Simulation summary

r²SCAN predicts that La3AgGa in Cmcm has a density of states at the Fermi level of 0.88 per eV per atom.

r2SCAN with spin–orbit coupling predicts that holes in cesium pentafluorotellurate(IV) (CsTeF$_5$) in Pnma, no. 62 (remark: The holes are so heavy that they may hop rather than move in bands, which the calculation assumes) has a Seebeck coefficient at 900 K and a carrier concentration of 1e+18 cm⁻³ of 850 μV K⁻¹, a Seebeck coefficient at 900 K and a carrier concentration of 1e+19 cm⁻³ of 652 μV K⁻¹, a Seebeck coefficient at 900 K and a carrier concentration of 1e+20 cm⁻³ of 453 μV K⁻¹ and a Seebeck coefficient at 900 K and a carrier concentration of 1e+21 cm⁻³ of 254 μV K⁻¹.

r2SCAN+U gives cobalt pyrophosphate (Co$_2$P$_2$O$_7$) in P$\bar{1}$, no. 2 an electron DOS mass m$_{de}$ of 16 m_0, an electron effective density of states (Nc) at 300 K of 1.6e+21 cm⁻³, an energy of the next same-spin conduction band above the lowest conduction band of 0.00 eV, an effective mass (holes) of 7.8 m_0, a hole DOS mass m$_{dh}$ of 10 m_0 and a hole effective density of states (Nv) at 300 K of 8e+20 cm⁻³.

r²SCAN gives Mg$_3$Pd$_2$Ga in Fd$\bar{3}$m, no. 227 a lightness (L*) of 85, a colour parameter a* of 0.00, a b* coordinate in CIELAB colour space of 4 and a C*$_{ab}$ of 4.

r2SCAN+SOC gives a neutral Mg-on-Al antisite in Mg2Ir5AlB2 in P4/mbm (40-atom cell) a D(E) averaged from about 0.4 eV below to about 0.4 eV above E$_F$ of 0.311 states/eV per atom.

PBEsol gives Ag$_3$Cu in I4/mmm, no. 139 (in the unit cell of Pd$_3$Cu) a ρλ figure of merit for basal-plane transport of 7.907 10⁻¹⁶ Ω m² and a product of resistivity and electron mean free path along the c direction of 7.490 10⁻¹⁶ Ω m².

r2SCAN with HSE06 band edges predicts that the Nb$_4$N$_5$/3C-SiC(110) contact (remark: this method failed its lab check) has an n-type barrier height of 0.43 eV and a p-type barrier height of 1.80 eV.

r²SCAN gives Zr$_2$Al$_4$C$_5$ in R$\bar{3}$m, no. 166 a mean atoms-in-molecules (AIM) basin volume for Zr of 11.4 Å³, a mean atoms-in-molecules (AIM) basin volume for Al of 4.4 Å³ and a mean atoms-in-molecules (AIM) basin volume for C of 18.4 Å³.